First-principles data

## MgSnAsP (#24), Al_{Mg}, optimal growth conditions for forming the defect
r2SCAN+rVV10 with HSE06 band edges results
formation energy (EF = Eg/2): 0.32 eV

## GeSe2 (#43), Br_{Se}, Wyckoff site 16b, x = 0.09, y = 0.23, z = 0.09, growth conditions minimizing the defect formation energy
r2SCAN+rVV10 with HSE06 band edges results
formation energy (EF = Eg/2): 1.06 eV

## CdCN2 (#166), S_{N}, in equilibrium with the host's decomposition products
r2SCAN with HSE06 band edges results
formation energy (EF = Eg/2): 3.36 eV

## CaV2O6 (#12), F_{O}, 4i site at (0.09, 0, 0.73), under the growth conditions most favorable for the defect
r2SCAN with HSE06 band edges results
remark: further charges may be stable
formation energy (EF = Eg/2): 0.12 eV